First-principles data

Calculations on PtMg4Y (Pmma) with r²SCAN yield a ΔE_hull of 29 meV/atom, a crystal binding energy relative to isolated atoms of 3.26 eV/atom, a density of states at the Fermi energy of 0.47 per eV per atom, a bare Sommerfeld coefficient of 6.72 mJ/(mol K²), a D_calc of 4.72 g/cm3 and a ΔEf with SOC of -0.472 eV/atom.
Calculations on ZnEuGeS4 (Fddd) with r²SCAN yield a ΔE_hull of 46 meV/atom, a crystal binding energy relative to isolated atoms of 3.89 eV/atom, a density of states at the Fermi energy of 0.43 per eV per atom, a bare Sommerfeld coefficient of 7.14 mJ/(mol K²) and a D_calc of 4.35 g/cm3. In the lab, ZnEuGeS4 (orthorhombic) shows a density of 4.305 g/cm³ (single crystal, calculated from X-ray cell).
Calculations on Ga4V2Mg (I4/mmm) with r²SCAN yield a ΔE_hull of 0.0 meV/atom, a crystal binding energy relative to isolated atoms of 3.48 eV/atom, a density of states at the Fermi energy of 0.18 per eV per atom, a bare Sommerfeld coefficient of 2.94 mJ/(mol K²) and a D_calc of 6.06 g/cm3.
Calculations on RuPrSi2 (P21/m) with r²SCAN yield a ΔE_hull of 0.0 meV/atom, a density of states at the Fermi energy of 0.39 per eV per atom, a bare Sommerfeld coefficient of 3.68 mJ/(mol K²) and a D_calc of 6.61 g/cm3.
With r²SCAN, we obtain for Ga3CuYb (C2/m) a ΔE_hull of 7 meV/atom, a crystal binding energy relative to isolated atoms of 3.36 eV/atom, a density of states at the Fermi energy of 0.49 per eV per atom, a bare Sommerfeld coefficient of 5.70 mJ/(mol K²), a D_calc of 8.33 g/cm3 and a ΔEf with SOC of -0.476 eV/atom.
Calculations on Ca2CoC2N2 (Ibam) with r²SCAN yield a ΔE_hull of 9 meV/atom, a crystal binding energy relative to isolated atoms of 5.50 eV/atom, a density of states at the Fermi energy of 0.26 per eV per atom, a bare Sommerfeld coefficient of 4.34 mJ/(mol K²) and a D_calc of 3.63 g/cm3.
Calculations on Pd2Cu5Au (I4/mmm) with r²SCAN yield a ΔE_hull of 26 meV/atom, a crystal binding energy relative to isolated atoms of 3.98 eV/atom, a density of states at the Fermi energy of 0.29 per eV per atom, a bare Sommerfeld coefficient of 5.36 mJ/(mol K²), a D_calc of 11.43 g/cm3 and a ΔEf with SOC of -0.100 eV/atom.
With r²SCAN, we obtain for Ga4Ir2ZrSc (Amm2) a ΔE_hull of 30 meV/atom, a crystal binding energy relative to isolated atoms of 5.19 eV/atom, a density of states at the Fermi energy of 0.53 per eV per atom, a bare Sommerfeld coefficient of 10.00 mJ/(mol K²), a D_calc of 9.97 g/cm3 and a ΔEf with SOC of -0.773 eV/atom.
Calculations on AlTi4PN2 (P-6m2) with r²SCAN yield a ΔE_hull of 82 meV/atom, a crystal binding energy relative to isolated atoms of 5.83 eV/atom, a density of states at the Fermi energy of 0.32 per eV per atom, a bare Sommerfeld coefficient of 6.00 mJ/(mol K²) and a D_calc of 4.55 g/cm3.
Calculations on In5NiSc (P4/mmm) with r²SCAN yield a ΔE_hull of 14 meV/atom, a crystal binding energy relative to isolated atoms of 3.26 eV/atom, a density of states at the Fermi energy of 0.44 per eV per atom, a bare Sommerfeld coefficient of 7.21 mJ/(mol K²) and a D_calc of 7.58 g/cm3.
With r²SCAN, we obtain for AgPd9Cr2 (P4/mmm) a ΔE_hull of 5 meV/atom, a crystal binding energy relative to isolated atoms of 4.01 eV/atom, a density of states at the Fermi energy of 1.35 per eV per atom, a bare Sommerfeld coefficient of 38.0 mJ/(mol K²) and a D_calc of 10.81 g/cm3.
With r²SCAN, we obtain for Al3GaAu4Ca2 (P-4m2) a ΔE_hull of 13 meV/atom, a crystal binding energy relative to isolated atoms of 3.81 eV/atom, a density of states at the Fermi energy of 0.38 per eV per atom, a bare Sommerfeld coefficient of 9.0 mJ/(mol K²), a D_calc of 8.40 g/cm3 and a ΔEf with SOC of -0.691 eV/atom.
Calculations on La12Ru6Bi (Im-3) with r²SCAN yield a ΔE_hull of 92 meV/atom, a crystal binding energy relative to isolated atoms of 4.92 eV/atom, a density of states at the Fermi energy of 1.03 per eV per atom, a bare Sommerfeld coefficient of 46.2 mJ/(mol K²), a D_calc of 7.43 g/cm3 and a ΔEf with SOC of -0.328 eV/atom.
Calculations on In2PtPdTi2 (P-6m2) with r²SCAN yield a ΔE_hull of 70 meV/atom, a crystal binding energy relative to isolated atoms of 4.57 eV/atom, a density of states at the Fermi energy of 0.50 per eV per atom, a bare Sommerfeld coefficient of 7.08 mJ/(mol K²), a D_calc of 9.96 g/cm3 and a ΔEf with SOC of -0.579 eV/atom.
Calculations on GaZn3Pd4La2 (P-4m2) with r²SCAN yield a ΔE_hull of 29 meV/atom, a crystal binding energy relative to isolated atoms of 3.87 eV/atom, a density of states at the Fermi energy of 0.54 per eV per atom, a bare Sommerfeld coefficient of 12.8 mJ/(mol K²) and a D_calc of 8.31 g/cm3.
With r²SCAN, we obtain for PtScCa (P4/nmm) a ΔE_hull of 15 meV/atom, a crystal binding energy relative to isolated atoms of 4.86 eV/atom, a density of states at the Fermi energy of 1.05 per eV per atom, a bare Sommerfeld coefficient of 7.44 mJ/(mol K²), a D_calc of 6.30 g/cm3 and a ΔEf with SOC of -0.922 eV/atom.